Within MACE-MPA-0 (machine-learned potential), Ta$_{2}$BaKO$_{6}$ (space group Fm$\bar{3}$m) is found to have a volume of the unit cell of 544.8 Å³ and a number of formula units Z of 4.

Within HSEsol, Ga$_{3}$Cu$_{2}$La (space group P6/mmm) is found to have a volume of the unit cell (6 atoms) of 102.1 Å³.

Within SevenNet-0 (machine-learned potential), rutile ZnF$_{2}$ (space group P4$_{2}$/mnm) is found to have a volume of the unit cell (6 atoms) of 73.38 Å³.

alpha-ThSi2-type LaSi2 (space group I41/amd) was studied in r2SCAN, where its volume of the unit cell equals 262.3 Å³, its number of formula units Z equals 4 and its volume per atom equals 21.86 Å³.

ZnAgCuHf (space group F$\bar{4}$3m) was studied in r2SCAN, where its volume of the unit cell (16 atoms) equals 254.1 Å³.

Within SevenNet-0 (machine-learned potential), Pb$_{6}$OTe$_{5}$ (space group C2/m) is found to have a volume of the unit cell of 801.4 Å³ and a number of atoms in the cell of 24.

Within HSE06, TaKO$_{3}$ (space group Pm$\bar{3}$m) is found to have a volume of the unit cell of 63.35 Å³ and a number of atoms in the cell of 5.

HfWC2 (space group P63/mmc) was studied in r2SCAN, where its volume of the unit cell (Z = 2) equals 89.44 Å³.